DFT results

Fm-3m NdSb(100) on I4/mcm KN3(112) was studied in r2SCAN+rVV10 with HSE06 band edges (remark: this method failed a lab check: a barrier's change between two metals on one substrate; 4f levels left out), where its φ_Bn equals 2.10 eV and its φ_Bp equals 3.42 eV.